First-principles data

- Sr₂TbPaS₆ (space group P2₁/c): r2SCAN+rVV10 minimum protactinium–sulfur bond distance d_min 2.63 angstrom, minimum terbium–sulfur bond distance d_min 2.71 angstrom, minimum strontium–sulfur bond distance d_min 2.97 angstrom
- CsCoMn₂O₆ (space group P3̄1m): r2SCAN+U shear modulus 33 GPa, Young's modulus E 87 GPa
- VSeBr (space group P2₁/m), P = 4 GPa: PBEsol+DMFT largest long-lived d-shell local moment in the paramagnetic state 1.853 μB, instantaneous d-shell moment (maximum over sites) 2.385 μB
- K₃PtHS₂O₆Cl₂ (space group Cmc2₁): r2SCAN absolute value of the nuclear quadrupole coupling constant of sulfur 12.7 MHz, S NQR frequency ν_NQR (highest line) 6.60 MHz, Vzz(Cl) 15.3 ×10²¹ V/m², ηQ(Cl) 0.22, absolute value of the nuclear quadrupole coupling constant of chlorine 30.3 MHz, Cl NQR frequency ν_NQR (highest line) 15.3 MHz
- LaPdCuSn₂ (space group P2₁/m): r2SCAN ε2^inter(0.5 eV) 48, ε2^inter(0.75 eV) 24, ε2^inter(1 eV) 18, ε2^inter(1.25 eV) 16, ε2^inter(1.5 eV) 14, ε2^inter(2 eV) 14
- Ti₄Ir₂Pd₃ (space group C2/m): r2SCAN bulk modulus of elasticity 190 GPa
- SrCuRuGe₂ (space group I4̄m2): AM05 formation energy per atom -0.34 eV atom⁻¹
- Fe₃Pd₈ (space group C2/m): r2SCAN bulk elastic modulus 184 GPa
- PbAl4O7 (space group Pmn21): r2SCAN shifted to the HSE06 gap with spin–orbit coupling refractive index na at 589 nm 1.77, refractive index for 589 nm light polarised parallel to the b-axis 1.78, refractive index along the c axis at 589 nm 1.76
- NiSc₂S₄ (space group Fd3̄m): PET-OMat-S (machine-learned potential) (remark: not the ground state) V/N 20.1 Å³ per atom
- InAs(110) (F4̄3m) on a ZnSnAs₂(110) (I4̄2d) substrate: r2SCAN+rVV10 (remark: not checked against measurements) valence band lineup (InAs measured from ZnSnAs₂) -0.10 eV, conduction band lineup (InAs measured from ZnSnAs₂) -0.35 eV
- ScNi4Cu (space group F-43m): r2SCAN first-neighbor distance r(Ni–Ni) 2.34 angstrom, minimum nickel–copper bond distance d_min 2.76 angstrom, minimum scandium–nickel bond distance d_min 2.76 angstrom
- Ag8BiTe6 (space group R-3): r2SCAN+rVV10 formation energy per atom -0.07 eV atom⁻¹
- Sc₆AlSi₂ (space group Immm): r2SCAN formation energy per atom -0.58 eV atom⁻¹
- ScTa₅Ru₆ (space group Cmmm), Mössbauer hyperfine parameters of 99Ru: r2SCAN ⟨δ⟩ relative to Ru metal -0.03 mm/s
- Pd₂Ni (space group I4/mmm), +3% [001] uniaxial strain, lateral dimensions fixed: vdW-DF-C09 theoretical bandgap 0.00 eV
- ZrPd₆Pt₂ (space group P4₂/mnm): r2SCAN CIELAB lightness L* 80, a* (CIELAB colour) 1, b* (CIELAB color) 2, CIELAB chroma 2
- Y₁₀Si₃Se₇ (space group C2/m): r2SCAN elastic tensor component C44 67.2 GPa, elastic tensor component C55 64.5 GPa, elastic tensor component C66 51.7 GPa, elastic tensor component C15 -17.2 GPa, elastic tensor component C25 20.9 GPa, elastic tensor component C35 3.9 GPa
- Ti4Nb2Al3C3 (space group C2/c): r2SCAN (ρλ)_max (worst transport axis) 23.6 ×10⁻¹⁶ Ω m²
- Al₂SnO(BO₃)₂ (space group R32): r2SCAN DOS effective mass md* of the conduction band 4.4 m₀, effective density of states in the conduction band at room temperature 2.3e+20 cm⁻³, energy distance from the lowest conduction band to the next 0.64 eV, hole effective mass mh* 6.9 m₀, m*_DOS,h 16 m₀, valence-band effective DOS at room temperature 1.5e+21 cm⁻³
- Am₆Mg₇H₂₆ (space group C2/m): r2SCAN energy above the convex hull 19 meV per atom, atomisation energy per atom 2.62 eV atom⁻¹, volumetric mass density 6.35 g/cm3, DFT+SOC formation energy -0.384 eV atom⁻¹
- InVO₄-V: HSE06 theoretical Eg^dir 3.107 eV
- WMo₂ (space group Fd3̄m), keeping the WCr₂ lattice: HSE06 lowest zone-centre optic mode frequency (negative when imaginary) 131.1 cm-1
- Sr₂Ag₄In₃Al (space group P4̄m2): r2SCAN (remark: metallic, and in good metals electrons carry most of the heat) minimum phonon thermal conductivity 0.39 W/m-K
- amorphous Ge41Sb25Se34: r2SCAN+rVV10 (remark: a learned potential made the glass) specific heat capacity in the harmonic approximation at 100 K 0.205 kJ/(kg K), specific heat capacity in the harmonic approximation at 150 K 0.242 kJ/(kg K), specific heat capacity in the harmonic approximation at 200 K 0.260 kJ/(kg K), specific heat capacity in the harmonic approximation at 250 K 0.269 kJ/(kg K), specific heat capacity in the harmonic approximation at room temperature 0.274 kJ/(kg K), specific heat capacity in the harmonic approximation at 400 K 0.279 kJ/(kg K)
- In₅AlP₂As₄ (space group P3m1), neutral arsenic vacancy (V_As) (site 4 of 4), supercell of 48 atoms: LDA theoretical highest occupied to lowest unoccupied eigenvalue gap 0.000 eV
- LaMg₂Zn₄ (space group I4/mmm): r2SCAN (ρλ)_max (worst transport axis) 20.1 ×10⁻¹⁶ Ω m²
- ZnGa₂Po₄ (space group Ama2): r2SCAN (remark: doubtful: it includes the strain energy of another functional's geometry) E − E(I4̄ ordering) 14.48 meV per atom
- CuTeF₆ (space group Cc): r2SCAN+U copper 3d occupation number per atom 9.1, occupied Cu 3d band center relative to the valence band maximum -3.13 eV, tellurium 5s occupation number per atom 1.6, occupied Te 5s band center relative to the valence band maximum -7.91 eV, tellurium 5p occupation number per atom 1.4, occupied Te 5p band center relative to the valence band maximum -5.38 eV
- Ba₃Ir(CN)₃ (space group P6₃/m): r2SCAN electron Fröhlich coupling constant 1.92, binding energy of the electron polaron 58 meV, polaron-renormalized electron effective mass 0.92 m₀, dimensionless Fröhlich hole–phonon coupling constant 3.08, Eb (hole polaron) 97 meV, hole-polaron mass m_pol 3.6 m₀
- Ti₄GeSi₃ (space group P2₁/m): PBEsol volumetric mass density 4.89 g/cm3, energy above the lowest-energy combination of other phases 12 meV per atom, density of states at the Fermi level 0.25 per eV per atom
- Sr₂CrPaS₆ (space group P2₁/c): r2SCAN Cr spin moment magnitude (with SOC) 2.71 μB